First-principles data

AgBS2 (space group I-42d) (-3% biaxial strain in the (001) plane, other dimensions held) was studied in PBEsol+D3(BJ), where its theoretical band gap equals 1.76 eV. Within rSCAN, intermetallic NbSn (space group P2$_1$3, No. 198) is found to have a volume of 20.1 Å³ per atom. Within GGA-PBEsol, strontium rhodium cobalt phosphide (SrRhCoP$_2$) (space group I$\bar{4}$m2, No. 119) is found to have an energy of formation of -0.92 eV per atom. intermetallic ZrNbAl$_6$ (space group P4/mmm, No. 123) was studied in r²SCAN, where its mean Bader charge (Zr) equals 0.81 e, its mean Bader charge (Nb) equals -0.41 e and its mean Bader charge (Al) equals -0.07 e. A S-site vacancy in Tb$_2$Ti$_2$O$_5$S$_2$ (space group I4/mmm, No. 139) (at the defect's most favorable μ limit) was studied in r²SCAN with HSE06 band edges (remark: further charges may be stable), where its formation energy with Fermi level at valence band top (charge +2) equals -1.97 eV, its formation energy with Fermi level at valence band top (charge +1) equals -0.12 eV and its formation energy with Fermi level at valence band top (charge 0) equals 1.77 eV. intermetallic Pd$_2$Au$_2$Sn (space group I4/mmm, No. 139) (keeping the Pd$_2$Au$_2$Al lattice) was studied in r²SCAN, where its resistivity from phonons at 300 K (in the basal plane) equals 5.854 μΩ cm, its resistivity from phonons at 300 K (along c) equals 6.480 μΩ cm, its electron-phonon coupling constant λ equals 0.258 and its electrons' mean free path at 300 K equals 18.25 nm. Within HSE, Na2V3SeS6 (space group Amm2) is found to have a theoretical least direct gap of 1.10 eV. aluminum tantalum oxide (AlTa$_2$O$_6$) (space group P4$_2$/mnm, No. 136) (gap: HSE06, wavelength: 589, thickness: 500) was studied in r²SCAN with independent particles and HSE06's gap, where absorption reaches 1 per μm (remark: by direct transitions alone, 0.07 eV above the indirect gap), where its photon energy at which absorption reaches 1 per μm equals 1.54 eV. Within r²SCAN, silver(I) permanganate (AgMnO$_4$) (space group P2$_1$/c, No. 14) is found to have an elastic constant (C11) of 46.3 GPa, an elastic constant (C12) of 27.9 GPa, an elastic constant (C13) of 33.0 GPa, an elastic constant (C22) of 46.0 GPa, an elastic constant (C23) of 25.3 GPa and an elastic constant (C33) of 67.7 GPa. ScSbTe$_3$ (space group R3m, No. 160) was studied in r²SCAN+rVV10, where its net moment equals 0.00 μB per atom. Cs2PtCl4 (space group P4/mmm) was studied in r²SCAN+rVV10, where its energy above hull equals 45 meV/atom, its cohesive energy equals 3.49 eV/atom, its density equals 4.02 g/cm³ and its formation energy with spin-orbit coupling equals -1.641 eV/atom. LaRhAl (space group Pnma) was studied in r²SCAN, where its nearest neighbours (Rh–Al) equals 2.50 Å and its nearest neighbours (La–Rh) equals 2.93 Å. titanium tantalum nitride (Ti$_5$TaN$_6$) (space group C2/m, No. 12) was studied in r²SCAN, where its elastic constant (C11) equals 549 GPa, its elastic constant (C12) equals 166 GPa, its elastic constant (C13) equals 195 GPa, its elastic constant (C22) equals 546 GPa, its elastic constant (C23) equals 196 GPa and its elastic constant (C33) equals 518 GPa. potassium lithium silver iodide (KLi$_2$AgI$_4$) (space group I$\bar{4}$2m, No. 121) was studied in r²SCAN+rVV10, where its electron density of states mass equals 0.32 m_e, its effective density of conduction states at 300 K equals 4.6e+18 per cm³, its distance to the next conduction band equals 0.89 eV, its hole mass equals 3.6 m_e, its hole density of states mass equals 2.9 m_e and its effective density of valence states at 300 K equals 1.2e+20 per cm³. intermetallic Zr$_2$CoNi (space group P$\bar{1}$, No. 2) was studied in r²SCAN, where its volume equals 16.2 Å³ per atom. Within HSE, Ba2GeO4 (space group I4/mmm) (+2% uniaxial strain along [001]) is found to have a lowest optical phonon at the zone centre (negative if imaginary) of 100.3 cm⁻¹. barium mercury molybdenum oxide (Ba$_2$HgMoO$_6$) (space group Fm$\bar{3}$m, No. 225) was studied in DFT-LDA, where its lowest optical phonon at the zone centre (negative if imaginary) equals -145.9 cm⁻¹, its onset of strong absorption (10 per μm) equals 3.318 eV, its reflectance at 589 nm equals 23.77 %, its refractive index at 589 nm equals 2.893, its extinction coefficient at 589 nm equals 0.156 and its refractive index at 193 nm equals 2.106. BaGeTeO$_6$ (space group P$\bar{6}$c2, No. 188) was studied in mBJ, where its hole mass (harmonic mean over directions) equals 1.998 m_e. thorium oxide telluride (ThOTe) (space group P4/nmm, No. 129) (temperature: 300, grain: 20, mass of: Te, mass: 32.0) was studied in Boltzmann equation in the hybrid HSE06+D3, with Te's mass set to 32 (remark: relaxed again to a c axis 17% shorter than its try's), where its mean lattice thermal conductivity in grains of 20 nm at 300 K by the Boltzmann equation in HSE06, with one element's mass changed equals 2.98 W/(m K). Within r²SCAN, intermetallic CuAu$_6$Al (space group Cmmm, No. 65) is found to have a reflectance (450 nm) of 52 %, a reflectance (550 nm) of 66 %, a reflectance (633 nm) of 71 % and a reflectance (650 nm) of 73 %. zinc telluride (ZnTe$_5$) (space group Cmmm, No. 65) was studied in r²SCAN+rVV10, where its width of hyperbolic range equals 0.00 eV and its mean interband ε2 from 800 to 2500 nm equals 55. Within r²SCAN, La2O2(O2) (space group Immm) (at 300 K) is found to have a lattice thermal conductivity of 8.8 W/(m K), an isotopically pure lattice thermal conductivity of 8.8 W/(m K), a lattice thermal conductivity in 100 nm grains of 6.2 W/(m K), a lattice thermal diffusivity of 4.2 mm²/s, an isochoric heat capacity of 2.11 MJ/(m³ K) and a heat capacity weighted anharmonic linewidth percent of frequency of 5.0. Within r²SCAN, La6Mg5Al (space group Cmmm) is found to have a bulk modulus of 36 GPa. Within PET-OMat-S (machine-learned potential), intermetallic TaRhPt (space group P6$_3$/mmc, No. 194) (keeping the TaRhCo lattice) (remark: without LO-TO splitting) is found to have a top optical phonon of 267 cm⁻¹. Na$_2$(H$_2$SeO$_3$)(SeO$_4$)·H$_2$O (space group Cmc2$_1$, No. 36) was studied in r²SCAN, where its mean Bader charge (Na) equals 0.90 e, its mean Bader charge (H) equals 0.63 e, its mean Bader charge (Se) equals 2.54 e and its mean Bader charge (O) equals -1.17 e. P-type carriers in C$_6$H$_{12}$CaO$_{14}$P$_2$ (space group P$\bar{1}$, No. 2) was studied in r²SCAN+SOC (remark: The holes are so heavy that they may hop rather than move in bands, which the calculation assumes), where its Seebeck coefficient at 600 K (doping 1e+18 per cm³) equals 809 μV/K, its Seebeck coefficient at 600 K (doping 1e+19 per cm³) equals 610 μV/K, its Seebeck coefficient at 600 K (doping 1e+20 per cm³) equals 412 μV/K and its Seebeck coefficient at 600 K (doping 1e+21 per cm³) equals 208 μV/K. barium gold aluminum silicide (BaAu$_4$Al$_8$Si) (space group P4mm, No. 99) was studied in r²SCAN, where its interband ε2 (3 eV) equals 17 and its interband ε2 (5 eV) equals 7.2. Within GGA-PBEsol, calcium nickel silicide (CaNiSi$_2$) (space group Cmmm, No. 65) is found to have a volume of 16.4 Å³ per atom. Within HSE, yttrium scandium nitride (Y$_2$ScN$_3$) (space group P$\bar{3}$m1, No. 164) is found to have a theoretical least direct gap of 1.64 eV and a theoretical band gap with spin-orbit coupling of 0.98 eV. intermetallic Pt$_3$Cu$_2$Ga (space group Cmmm, No. 65) was studied in r²SCAN, where its bulk modulus equals 211 GPa. Within r²SCAN, potassium lithium beryllium arsenide (KLiBe$_2$As$_2$) (space group P$\bar{3}$m1, No. 164) is found to have a field gradient's asymmetry (Be) of 0.00, a quadrupole coupling size (Be) of 1.18 MHz, a highest NQR line (Be) of 0.589 MHz, a field gradient Vzz (As) of 3.96 ×10²¹ V/m², a field gradient's asymmetry (As) of 0.00 and a quadrupole coupling size (As) of 29.8 MHz. Within AM05, intermetallic W$_2$IrRh (space group Pmma, No. 51) ((1,1) superlattice) is found to have a theoretical band gap of 0.00 eV.